DFT results

Calculations on tetragonal Co1 Ti1 Zr1 (space group P4/nmm, #129) with r2SCAN yield a plasma frequency of 4.11 eV, a Fermi-surface rms average of v_F of 3.53 ×10⁵ m/s, a ρλ of 11.3 ×10⁻¹⁶ Ω m², a ħω_p,min of 3.48 eV, a largest principal plasma frequency of 5.13 eV and a ρλ along the most favorable axis of 8.07 ×10⁻¹⁶ Ω m².

Calculations on tetragonal Co1 Ga4 Rh5 (space group P4/mmm, #123) with r2SCAN yield a net magnetization of 0.00 μ_B/atom.

Calculations on rhombohedral Cu1 Ni1 Pt2 (space group R3̄m, #166) with r2SCAN yield a net magnetization of 0.33 μ_B/atom.

Calculations on cubic Fe4 Hf1 Ir1 (space group F4̄3m, #216) with r2SCAN yield a net magnetization of 1.75 μ_B/atom.

Calculations on interstitial N (Nᵢ) in orthorhombic Mg3 N4 W1 (space group Pmn2₁, #31) with HSE06 yield an E(−/3−) - E_VBM of 4.15 eV and an E_CBM - E(−/3−) of 0.68 eV.

With r2SCAN+rVV10, we obtain for orthorhombic Cu2 I3 Rb1 (space group Pnma, #62) an energy above the hull (EAH) of 5 meV atom⁻¹, a cohesive energy E_c of 2.94 eV atom⁻¹, a ρ of 5.00 g/cm³ and a ΔH_f (incl. SOC) of -0.680 eV atom⁻¹.

With PET-OMat-S (machine-learned potential), we obtain for trigonal C1 Ge2 Pb1 Si2 (space group P3m1, #156) an average volume per atom of 21.0 Å³/atom.

With r2SCAN, we obtain for tetragonal Cu2 Hf1 Ti1 Zr2 (space group P4mm, #99) a formation energy from the elements of -0.12 eV atom⁻¹.

With r2SCAN, we obtain for BaAu2Ge2 (space group I4/mmm) a 450 nm reflectance of 53 %, a 550 nm reflectance of 55 %, a 633 nm reflectance of 59 % and a 650 nm reflectance of 60 %.

With r2SCAN, we obtain for hexagonal Ca1 Co2 Ga1 (space group P6₃/mmc, #194) a max. atomic-sphere spin moment m_s of 1.65 Bohr magnetons, a mean spin-splitting energy over the uppermost 1 eV of the occupied bands of 0.012 eV, an average spin splitting in the lowest 1 eV of unoccupied states of 0.010 eV, a maximum spin polarisation of the current of 0.0 % and a min E(other magnetic orders) − min E(altermagnetic orders) of 0.5 meV per magnetic atom.

Calculations on Sr6Zn5Al (space group Cmmm) with r2SCAN yield a computed VBM–CBM gap of 0.00 eV.

Calculations on hexagonal Ba3 O9 Pt2 Zr1 (space group P6₃/mmc, #194) (at 300 K) with r2SCAN yield a median mean free path of heat-carrying phonons of 20 nm, a median group velocity of heat-carrying phonons of 2.6 km s⁻¹ and a median phonon lifetime (heat-carrying modes) of 6.8 ps.

Calculations on P-3m1 SrMg2N2(10-11) on P-3m1 CaMg2N2(10-11), fit 3 with r2SCAN+rVV10 yield an ideal work of separation (W_sep) of 2.06 J/m^2, a shortest nearest-neighbour distance across the interface of 2.14 Å and an interfacial dipole shift of -0.556 eV.

Calculations on triclinic Ag2 K1 S3 Sb1 (space group P1̄, #2) with HSE06 yield a computed VBM–CBM gap of 2.60 eV.

With r2SCAN+rVV10, we obtain for a neutral S vacancy (V_S) in monoclinic Ag1 Hg1 S1 (space group C2/m, #12) a change in total supercell magnetisation on introducing a vacancy of 0.00 Bohr magnetons.

Calculations on rhombohedral Pt1 S8 Ti3 (space group R3̄m, #166) (+4.5% biaxial strain in the (0001) plane) with AK13 yield a computed VBM–CBM gap of 0.87 eV.

Calculations on hexagonal Co1 Ge1 Pd1 (space group P6̄2m, #189) (double counting: fixed, bands: pbesol, kelvin: 600) with PBEsol+DMFT at 600 K with a fixed double counting, paramagnetic yield a PM-state E_gap (DMFT) of 0.0 eV, an effective mass enhancement from dynamical mean-field theory of 1.85, a DMFT Sommerfeld coefficient C_el/T per formula unit of 15.2 mJ/(mol K²), a largest long-lived local moment of the paramagnet along a single axis from dynamical mean-field theory of 0.59 Bohr magnetons and a maximum DMFT instantaneous local moment √⟨m_z²⟩ of 1.45 Bohr magnetons.

With r2SCAN, we obtain for a configurationally random alloy of Zr₂Si₀.₂₅Rh₀.₇₅ (space group I4/mcm, #140) an average volume per atom of 19.7 Å³/atom.

With PBE0, we obtain for the H interstitial paired with a N vacancy (Hᵢ–V_N) in sinoite (Si₂N₂O) (remark: v_N–H_i(0) can rearrange into a lower defect; v_N–H_i can rearrange into a lower defect) an E(2+/0) - E_VBM of 2.19 eV and an E(0/2−) - E_VBM of 5.44 eV.

Calculations on tetragonal Co4 Pt5 (space group I4/mmm, #139) with r2SCAN yield a Co spin moment magnitude (with SOC) of 2.16 Bohr magnetons, a Pt spin moment magnitude (with SOC) of 0.28 Bohr magnetons and a total spin magnetization with SOC of 9.50 μB per formula unit.

With r2SCAN shifted to the HSE06 gap, we obtain for orthorhombic Pu1 S3 Y1 (space group Pnma, #62) a zero-frequency electronic refractive index of 2.86, a high-frequency relative permittivity of 8.17, an optical constant n at 589 nm of 2.59, a static electronic birefringence of 0.117, a Δn(589 nm) of 0.490 and a direct optical absorption onset E_onset at 1 μm⁻¹ of 1.23 eV.

Calculations on triclinic C₁₅H₈ClNO₂ (space group P1̄, #2) with r2SCAN+rVV10 yield an elastic constant C45 of -4.0 GPa, an elastic constant C46 of 3.9 GPa and an elastic constant C56 of -7.2 GPa.

Calculations on cubic N4 Ta2 Zn1 (space group Fd3̄m, #227) with HSE06 with spin–orbit coupling yield an equilibrium electron-hole pair density of the undoped crystal at 600 K of 9.2e+14 cm^-3 and an equilibrium electron-hole pair density of the undoped crystal at 900 K of 7.2e+16 cm^-3.

With r2SCAN, we obtain for monoclinic Cu1 Y8 Zn2 (space group C2/m, #12) a Zn quadrupolar coupling constant C_Q (absolute value) of 12.4 MHz and a max. NQR freq. (Zn) of 3.55 MHz.